First-principles data

1. monoclinic Zr$_{3}$Pb$_{2}$BaO$_{9}$ (C2, monoclinic): DFT-HSE06 volume of the conventional unit cell (Z = 2) 441.1 Å³
2. triclinic Sn$_{4}$SbAs$_{2}$ (P1, triclinic): PET-OMat-S (machine-learned potential) (remark: doubtful: it relaxed to a cell whose proportions differ from the given one's by over 8%) volume of the conventional unit cell 444.8 Å³, number of atoms in the cell 14
3. orthorhombic PdIrSi$_{2}$ (Pmn2$_{1}$, orthorhombic): MACE-MPA-0 (machine-learned potential) volume of the conventional unit cell (Z = 2) 117.3 Å³
4. tetragonal Nb$_{4}$TaC$_{4}$ (I4/m, tetragonal): DFT-r2SCAN volume of the conventional unit cell 221.2 Å³, number of formula units Z 2